{"compound": "CaZrPb2Si2", "space_group": "Imm2, no. 44", "method": "PET-OMat-S (machine-learned potential)", "softest optical mode frequency at q = 0 (negative if unstable) [1/cm]": -31.38}
{"compound": "CaCN2", "space_group": "R-3m", "system": "at 20 GPa", "method": "DFT-PBEsol", "softest optical mode frequency at q = 0 (negative if unstable) [1/cm]": 313.5}
{"compound": "PdNiSn2", "space_group": "P-3m1", "method": "DFT (r2SCAN)", "softest optical mode frequency at q = 0 (negative if unstable) [1/cm]": 131.7}
{"compound": "NaMgAs", "space_group": "P4/nmm, no. 129", "system": "under biaxial strain of -2% in the (001) plane", "method": "DFT-PBEsol", "softest optical mode frequency at q = 0 (negative if unstable) [1/cm]": 96.63, "directionally averaged lattice thermal conductivity κ_L at room temperature [W m-1 K-1]": 3.382, "basal-plane (⊥ c) lattice thermal conductivity at room temperature [W m-1 K-1]": 4.080, "κ_ph ∥ c at room temperature [W m-1 K-1]": 1.984, "average κ_L at room temperature (isotopically pure) [W m-1 K-1]": 3.451}
{"compound": "YSc7N8", "space_group": "Cmmm, no. 65", "method": "SevenNet-0 (machine-learned potential)", "softest optical mode frequency at q = 0 (negative if unstable) [1/cm]": 161.8}
{"compound": "Ba2CeRuO6", "space_group": "Fm-3m, no. 225", "method": "SevenNet-0 (machine-learned potential)", "softest optical mode frequency at q = 0 (negative if unstable) [1/cm]": 37.48}
{"compound": "B2 LuAu", "system": "+3% biaxial strain parallel to (001), zero out-of-plane strain", "method": "CHGNet 0.3.0 (machine-learned potential)", "softest optical mode frequency at q = 0 (negative if unstable) [1/cm]": 22.47}
{"compound": "α-Ga", "system": "at 20 GPa", "method": "DFT (r2SCAN)", "softest optical mode frequency at q = 0 (negative if unstable) [1/cm]": 99.59}
{"compound": "La3ScN", "space_group": "Pm-3m, no. 221", "method": "PET-MAD-S 1.6 (machine-learned potential)", "softest optical mode frequency at q = 0 (negative if unstable) [1/cm]": 71.11}
{"compound": "Ba2ZnWO6", "space_group": "Fm-3m", "method": "DFT-PBEsol", "softest optical mode frequency at q = 0 (negative if unstable) [1/cm]": 102.0, "directionally averaged lattice thermal conductivity κ_L at room temperature [W m-1 K-1]": 3.961, "average κ_L at room temperature (isotopically pure) [W m-1 K-1]": 3.982}
{"compound": "Bi2S3", "space_group": "R-3m, no. 166", "method": "PBE+D3(BJ)", "softest optical mode frequency at q = 0 (negative if unstable) [1/cm]": 43.43}
{"compound": "InAl2P2As", "space_group": "P3m1, no. 156", "method": "PET-MAD-S 1.6 (machine-learned potential)", "softest optical mode frequency at q = 0 (negative if unstable) [1/cm]": 58.45, "directionally averaged lattice thermal conductivity κ_L at room temperature [W m-1 K-1]": 24.65, "basal-plane (⊥ c) lattice thermal conductivity at room temperature [W m-1 K-1]": 29.80, "κ_ph ∥ c at room temperature [W m-1 K-1]": 14.37, "average κ_L at room temperature (isotopically pure) [W m-1 K-1]": 24.68}